First-principles data

Calculations on cubic double perovskite Ba2GdNbO6 with HSE06+BSE (remark: doubtful) yield a binding energy of the first direct exciton of 0.589 eV, an optical gap (lowest bright exciton) of 3.926 eV and a n_BSE(589 nm) of 2.140. Calculations on LaAsO4 (I4_1/amd, tetragonal) with HSE06+BSE (remark: doubtful) yield a binding energy of the first direct exciton of 0.876 eV and a n_BSE(589 nm) of 1.891. With HSE06+BSE, we obtain for MgCN2 (R-3m, rhombohedral) (+2.25% biaxial (0001) strain at constant perpendicular cell length) a binding energy of the first direct exciton of 1.252 eV and a n_BSE(589 nm) of 1.922. Calculations on GeH3Cl (Cmc2_1, orthorhombic) (at 2 GPa) with HSE06+BSE yield a binding energy of the first direct exciton of 0.975 eV, an optical gap (lowest bright exciton) of 5.148 eV and a n_BSE(589 nm) of 1.976. With HSE06+BSE, we obtain for TlSbF4 (C2, monoclinic) (+1% isotropic strain within the (001) plane) a binding energy of the first direct exciton of 1.290 eV, an optical gap (lowest bright exciton) of 4.164 eV and a n_BSE(589 nm) of 1.864. Calculations on KAuSe2O8 (P-1) with HSE06+BSE yield a binding energy of the first direct exciton of 2.670 eV, an optical gap (lowest bright exciton) of 2.679 eV and a photon energy at which the absorption coefficient reaches 10 μm⁻¹ of 2.574 eV. Calculations on S (C2/c, monoclinic) (+4.5% shear, axes [010] and [001]) with HSE06+BSE yield a binding energy of the first direct exciton of 0.670 eV and an optical gap (lowest bright exciton) of 2.467 eV. With HSE06+BSE, we obtain for Sn2HfBr8 (C2/m, monoclinic) a binding energy of the first direct exciton of 0.546 eV, an optical gap (lowest bright exciton) of 2.630 eV and a n_BSE(589 nm) of 2.705. Calculations on SiH4 (I-43m, cubic) with HSE06+BSE yield a binding energy of the first direct exciton of 1.990 eV, an optical gap (lowest bright exciton) of 6.354 eV and a n_BSE(589 nm) of 1.727. Calculations on beta-cristobalite-type GeO2 (I-42d) with HSE06+BSE yield a binding energy of the first direct exciton of 1.136 eV, an optical gap (lowest bright exciton) of 4.804 eV, a reflectivity at 589 nm of 7.004 % and a 589 nm refractive index of 1.720. When GeO2 (amorphous) is measured, the refractive index is 1.607 (at 589 nm). Calculations on C6HCl2N3O6 (C2, monoclinic) with HSE06+BSE yield a binding energy of the first direct exciton of 3.606 eV and an optical gap (lowest bright exciton) of 2.719 eV. With HSE06+BSE, we obtain for LiAgC2 (P-6m2) (+1.5% biaxial strain in the (0001) plane) a binding energy of the first direct exciton of 0.454 eV, an optical gap (lowest bright exciton) of 2.974 eV and a n_BSE(589 nm) of 2.389.